Simulation summary

When Ba0.5Sr0.5TiO3 (alloy, Pm-3m) is measured, the electronic permittivity is 5.48 (298 K, square of refractive index, film deposited at 50% OMR, refractive index squared).
Task: estimate the r²SCAN result for BaSrTi₂O₆ (I4mm).
Answer: mean electronic permittivity 5.50

Q: What does r²SCAN give for KSc(SO₄)₂ (P3̄m1)?
A: The mean electronic permittivity is 2.54.

Q: What does r²SCAN give for Cu₂ZnGeSe₂S₂ (Fmm2)?
A: The mean electronic permittivity is 9.71.

Q: What does r²SCAN give for Ca3(AsO4)2 (R-3m)?
A: The mean electronic permittivity is 3.23.

Task: estimate the r²SCAN result for Ru₂Ge₃ (P4̄c2).
Answer: mean electronic permittivity 23.10

Task: estimate the r²SCAN result for Ba₂InAlO₅ (P6₃/mmc).
Answer: mean electronic permittivity 3.53